First-principles data

HSE06+SOC predicts that hole carriers in defect chalcopyrite HgGa₂S₄ has a peak τ-scaled power factor σS²/τ at room temperature of 25 ×10¹⁰ W/(m K² s), a peak τ-scaled power factor σS²/τ at 600 K of 53 ×10¹⁰ W/(m K² s) and a peak τ-scaled power factor σS²/τ at 900 K of 65 ×10¹⁰ W/(m K² s). r2SCAN+SOC gives hole carriers in TbPdAs (space group Pnma) (remark: The undoped crystal's own electrons and holes change the coefficient by 10 μV/K or more up to 10¹⁹ per cm³ at 300 K, up to 10²⁰ at 600 K and up to 10²⁰ at 900 K, and the second set's often at heavier doping and lower temperature too. Those values, of which some even have their sign reversed, hang on the overlap, and on giving electrons and holes the same relaxation time. r2SCAN can close a real gap. In the DFT code and without spin-orbit coupling, HSE06 gives these bands no gap) a peak τ-scaled power factor σS²/τ at room temperature of 4.9 ×10¹⁰ W/(m K² s), a peak τ-scaled power factor σS²/τ at 600 K of 6.7 ×10¹⁰ W/(m K² s) and a peak τ-scaled power factor σS²/τ at 900 K of 11 ×10¹⁰ W/(m K² s). HSE06+SOC gives n-type carriers in Na₂CuP (space group Cmcm) a peak τ-scaled power factor σS²/τ at room temperature of 8.5 ×10¹⁰ W/(m K² s), a peak τ-scaled power factor σS²/τ at 600 K of 29 ×10¹⁰ W/(m K² s) and a peak τ-scaled power factor σS²/τ at 900 K of 53 ×10¹⁰ W/(m K² s). HSE06+SOC gives hole carriers in BaAl₂Ti₂O₈ (space group P-3) a peak τ-scaled power factor σS²/τ at room temperature of 21 ×10¹⁰ W/(m K² s), a peak τ-scaled power factor σS²/τ at 600 K of 28 ×10¹⁰ W/(m K² s) and a peak τ-scaled power factor σS²/τ at 900 K of 27 ×10¹⁰ W/(m K² s). r2SCAN+SOC predicts that n-type carriers in cubic Ag₃PO₄ (remark: The undoped crystal's own electrons and holes change the coefficient by 10 μV/K or more up to 10¹⁸ per cm³ at 600 K and up to 10¹⁹ at 900 K, and the second set's often at heavier doping and lower temperature too. Those values hang on the gap, and on giving electrons and holes the same relaxation time. r2SCAN usually makes a gap too narrow. HSE06 gives these bands a gap of 1.76 eV) has a peak τ-scaled power factor σS²/τ at room temperature of 2.6 ×10¹⁰ W/(m K² s), a peak τ-scaled power factor σS²/τ at 600 K of 7.2 ×10¹⁰ W/(m K² s) and a peak τ-scaled power factor σS²/τ at 900 K of 13 ×10¹⁰ W/(m K² s). HSE06+SOC gives n-type carriers in La₂YInO₆ (space group P2₁/c) a peak τ-scaled power factor σS²/τ at 600 K of 7.8 ×10¹⁰ W/(m K² s) and a peak τ-scaled power factor σS²/τ at 900 K of 14 ×10¹⁰ W/(m K² s). r2SCAN+SOC predicts that hole carriers in MgSiP₂ (space group Pna2₁) has a peak τ-scaled power factor σS²/τ at room temperature of 13 ×10¹⁰ W/(m K² s), a peak τ-scaled power factor σS²/τ at 600 K of 30 ×10¹⁰ W/(m K² s) and a peak τ-scaled power factor σS²/τ at 900 K of 41 ×10¹⁰ W/(m K² s). r2SCAN+SOC predicts that hole carriers in Cu₂HgSnTe₂Se₂ (space group C2) (remark: The undoped crystal's own electrons and holes change the coefficient by 10 μV/K or more up to 10¹⁹ per cm³ at 300 K, up to 10²⁰ at 600 K and up to 10²⁰ at 900 K, and the second set's often at heavier doping and lower temperature too. Those values, of which some even have their sign reversed, hang on the overlap, and on giving electrons and holes the same relaxation time. r2SCAN can close a real gap. HSE06 gives these bands a gap of 0.27 eV) has a peak τ-scaled power factor σS²/τ at room temperature of 8.3 ×10¹⁰ W/(m K² s), a peak τ-scaled power factor σS²/τ at 600 K of 28 ×10¹⁰ W/(m K² s) and a peak τ-scaled power factor σS²/τ at 900 K of 49 ×10¹⁰ W/(m K² s). r2SCAN+SOC gives hole carriers in SnSO₄ (space group P-1) a peak τ-scaled power factor σS²/τ at room temperature of 4.9 ×10¹⁰ W/(m K² s), a peak τ-scaled power factor σS²/τ at 600 K of 12 ×10¹⁰ W/(m K² s) and a peak τ-scaled power factor σS²/τ at 900 K of 20 ×10¹⁰ W/(m K² s). r2SCAN+SOC predicts that electrons in β-InSe (space group P63/mmc) has a peak τ-scaled power factor σS²/τ at room temperature of 1.4 ×10¹⁰ W/(m K² s) and a peak τ-scaled power factor σS²/τ at 600 K of 3.8 ×10¹⁰ W/(m K² s). HSE06+SOC predicts that n-type carriers in Na₃RhH₆ (space group Pnma) has a peak τ-scaled power factor σS²/τ at room temperature of 7.1 ×10¹⁰ W/(m K² s), a peak τ-scaled power factor σS²/τ at 600 K of 20 ×10¹⁰ W/(m K² s) and a peak τ-scaled power factor σS²/τ at 900 K of 32 ×10¹⁰ W/(m K² s). r2SCAN+SOC gives electrons in Sn2OF2 (space group C2/m) a peak τ-scaled power factor σS²/τ at room temperature of 10 ×10¹⁰ W/(m K² s), a peak τ-scaled power factor σS²/τ at 600 K of 28 ×10¹⁰ W/(m K² s) and a peak τ-scaled power factor σS²/τ at 900 K of 45 ×10¹⁰ W/(m K² s). r2SCAN+SOC predicts that hole carriers in BaSrAuSb (space group F-43m) (remark: The undoped crystal's own electrons and holes change the coefficient by 10 μV/K or more up to 10¹⁹ per cm³ at 900 K, and the second set's often at heavier doping and lower temperature too. Those values hang on the gap, and on giving electrons and holes the same relaxation time. r2SCAN usually makes a gap too narrow. HSE06 gives these bands a gap of 0.85 eV) has a peak τ-scaled power factor σS²/τ at room temperature of 28 ×10¹⁰ W/(m K² s), a peak τ-scaled power factor σS²/τ at 600 K of 80 ×10¹⁰ W/(m K² s) and a peak τ-scaled power factor σS²/τ at 900 K of 120 ×10¹⁰ W/(m K² s). r2SCAN+SOC gives hole carriers in Ag₃AsSe₄ (space group I-42m) (remark: The undoped crystal's own electrons and holes change the coefficient by 10 μV/K or more up to 10¹⁹ per cm³ at 300 K, up to 10²⁰ at 600 K and up to 10²⁰ at 900 K, and the second set's often at heavier doping and lower temperature too. Those values, of which some even have their sign reversed, hang on the gap, and on giving electrons and holes the same relaxation time. r2SCAN usually makes a gap too narrow. HSE06 gives these bands a gap of 0.56 eV) a peak relaxation-time-normalized power factor at room temperature with S at least 100 μV K⁻¹ in absolute value of 24 ×10¹⁰ W/(m K² s). r2SCAN+SOC predicts that holes in HfSnO4 (space group I41md) has a peak τ-scaled power factor σS²/τ at room temperature of 5.4 ×10¹⁰ W/(m K² s), a peak τ-scaled power factor σS²/τ at 600 K of 14 ×10¹⁰ W/(m K² s) and a peak τ-scaled power factor σS²/τ at 900 K of 25 ×10¹⁰ W/(m K² s). r2SCAN+SOC predicts that hole carriers in In₂SiS₃ (space group P-1) (remark: The undoped crystal's own electrons and holes change the coefficient by 10 μV/K or more up to 10¹⁸ per cm³ at 900 K, and the second set's often at heavier doping and lower temperature too. Those values hang on the gap, and on giving electrons and holes the same relaxation time. r2SCAN usually makes a gap too narrow. HSE06 gives these bands a gap of 1.02 eV) has a peak τ-scaled power factor σS²/τ at room temperature of 5.2 ×10¹⁰ W/(m K² s), a peak τ-scaled power factor σS²/τ at 600 K of 12 ×10¹⁰ W/(m K² s) and a peak τ-scaled power factor σS²/τ at 900 K of 19 ×10¹⁰ W/(m K² s). r2SCAN+SOC predicts that n-type carriers in Na₃AlP₂ (space group Ibam) has a peak τ-scaled power factor σS²/τ at room temperature of 8.3 ×10¹⁰ W/(m K² s), a peak τ-scaled power factor σS²/τ at 600 K of 28 ×10¹⁰ W/(m K² s) and a peak τ-scaled power factor σS²/τ at 900 K of 50 ×10¹⁰ W/(m K² s). r2SCAN+SOC gives n-type carriers in Suzuki-type Li₆MgBr₈ a peak τ-scaled power factor σS²/τ at room temperature of 2.4 ×10¹⁰ W/(m K² s), a peak τ-scaled power factor σS²/τ at 600 K of 6.7 ×10¹⁰ W/(m K² s) and a peak τ-scaled power factor σS²/τ at 900 K of 12 ×10¹⁰ W/(m K² s). r2SCAN+SOC gives n-type carriers in K₄Na₂TeO₆ (space group P2₁/c) a peak τ-scaled power factor σS²/τ at room temperature of 2.8 ×10¹⁰ W/(m K² s), a peak τ-scaled power factor σS²/τ at 600 K of 7.6 ×10¹⁰ W/(m K² s) and a peak τ-scaled power factor σS²/τ at 900 K of 14 ×10¹⁰ W/(m K² s). HSE06+SOC predicts that n-type carriers in RhSnS (space group P2₁/c) has a peak τ-scaled power factor σS²/τ at room temperature of 15 ×10¹⁰ W/(m K² s), a peak τ-scaled power factor σS²/τ at 600 K of 39 ×10¹⁰ W/(m K² s) and a peak τ-scaled power factor σS²/τ at 900 K of 57 ×10¹⁰ W/(m K² s). HSE06+SOC predicts that hole carriers in Bi₃InSn₂Se₈ (space group C2/m) has a peak τ-scaled power factor σS²/τ at 900 K of 23 ×10¹⁰ W/(m K² s). r2SCAN+SOC gives n-type carriers in InAlSeS₂ (space group Cmc2₁) a peak relaxation-time-normalized power factor at room temperature with S at least 100 μV K⁻¹ in absolute value of 2.1 ×10¹⁰ W/(m K² s) and a peak relaxation-time-normalized power factor at 600 K with S at least 100 μV K⁻¹ in absolute value of 16 ×10¹⁰ W/(m K² s). r2SCAN+SOC predicts that hole carriers in Ca₃Sn₂O₇ (space group Cmcm) has a peak τ-scaled power factor σS²/τ at room temperature of 7.9 ×10¹⁰ W/(m K² s), a peak τ-scaled power factor σS²/τ at 600 K of 15 ×10¹⁰ W/(m K² s) and a peak τ-scaled power factor σS²/τ at 900 K of 19 ×10¹⁰ W/(m K² s). HSE06+SOC gives hole carriers in double perovskite NaLa₂TaO₆ a peak τ-scaled power factor σS²/τ at room temperature of 15 ×10¹⁰ W/(m K² s), a peak τ-scaled power factor σS²/τ at 600 K of 16 ×10¹⁰ W/(m K² s) and a peak τ-scaled power factor σS²/τ at 900 K of 16 ×10¹⁰ W/(m K² s). HSE06+SOC predicts that n-type carriers in CsSnSe₃ (space group P-1) has a peak relaxation-time-normalized power factor at room temperature with S at least 100 μV K⁻¹ in absolute value of 4.8 ×10¹⁰ W/(m K² s). r2SCAN+SOC predicts that hole carriers in LaBiOSe₂ (space group P4/nmm) (remark: The undoped crystal's own electrons and holes change the coefficient by 10 μV/K or more up to 10¹⁹ per cm³ at 600 K and up to 10²⁰ at 900 K, and the second set's often at heavier doping and lower temperature too. Those values, of which some even have their sign reversed, hang on the gap, and on giving electrons and holes the same relaxation time. r2SCAN usually makes a gap too narrow. HSE06 gives these bands a gap of 0.44 eV) has a peak τ-scaled power factor σS²/τ at room temperature of 12 ×10¹⁰ W/(m K² s), a peak τ-scaled power factor σS²/τ at 600 K of 34 ×10¹⁰ W/(m K² s) and a peak τ-scaled power factor σS²/τ at 900 K of 56 ×10¹⁰ W/(m K² s). HSE06+SOC predicts that hole carriers in Ca₆HfO₈ (space group Fm-3m) has a peak τ-scaled power factor σS²/τ at room temperature of 16 ×10¹⁰ W/(m K² s), a peak τ-scaled power factor σS²/τ at 600 K of 26 ×10¹⁰ W/(m K² s) and a peak τ-scaled power factor σS²/τ at 900 K of 31 ×10¹⁰ W/(m K² s). HSE06+SOC predicts that hole carriers in Ba₂Ta₂O₇ (space group Imma) has a peak τ-scaled power factor σS²/τ at room temperature of 13 ×10¹⁰ W/(m K² s), a peak τ-scaled power factor σS²/τ at 600 K of 18 ×10¹⁰ W/(m K² s) and a peak τ-scaled power factor σS²/τ at 900 K of 22 ×10¹⁰ W/(m K² s). r2SCAN+SOC predicts that hole carriers in Ni3Ti-type HfPt₃ (remark: The undoped crystal's own electrons and holes change the coefficient by 10 μV/K or more up to 10²⁰ per cm³ at 300 K, up to 10²¹ at 600 K and up to 10²¹ at 900 K, and the second set's often at heavier doping and lower temperature too. Those values, of which some even have their sign reversed, hang on the overlap, and on giving electrons and holes the same relaxation time. HSE06 gives these bands no gap) has a peak τ-scaled power factor σS²/τ at room temperature of 1.8 ×10¹⁰ W/(m K² s), a peak τ-scaled power factor σS²/τ at 600 K of 6.0 ×10¹⁰ W/(m K² s) and a peak τ-scaled power factor σS²/τ at 900 K of 9.8 ×10¹⁰ W/(m K² s). HSE06+SOC predicts that holes in ThRh2 (space group P63/mmc) has a peak τ-scaled power factor σS²/τ at room temperature of 2.7 ×10¹⁰ W/(m K² s), a peak τ-scaled power factor σS²/τ at 600 K of 6.5 ×10¹⁰ W/(m K² s) and a peak τ-scaled power factor σS²/τ at 900 K of 8.9 ×10¹⁰ W/(m K² s). HSE06+SOC predicts that hole carriers in Au₃P₁₁ (space group Cm) has a peak relaxation-time-normalized power factor at 600 K with S at least 100 μV K⁻¹ in absolute value of 7.2 ×10¹⁰ W/(m K² s) and a peak relaxation-time-normalized power factor at 900 K with S at least 100 μV K⁻¹ in absolute value of 14 ×10¹⁰ W/(m K² s). r2SCAN+SOC predicts that hole carriers in TaRhSi (space group Pnma) (remark: The undoped crystal's own electrons and holes change the coefficient by 10 μV/K or more up to 10²¹ per cm³ at 300 K, up to 10²¹ at 600 K and up to 10²¹ at 900 K, and the second set's often at heavier doping and lower temperature too. Those values hang on the overlap, and on giving electrons and holes the same relaxation time. HSE06 gives these bands no gap) has a peak τ-scaled power factor σS²/τ at room temperature of 1.0 ×10¹⁰ W/(m K² s), a peak τ-scaled power factor σS²/τ at 600 K of 1.1 ×10¹⁰ W/(m K² s) and a peak τ-scaled power factor σS²/τ at 900 K of 0.84 ×10¹⁰ W/(m K² s).